Simulation summary

crystal; symmetry; method; energy above the hull (EAH) [meV/atom]; volumetric mass density [g/cm3]
Ni15Ti4O24; P-3m1; r2SCAN+U; 0.0; 5.57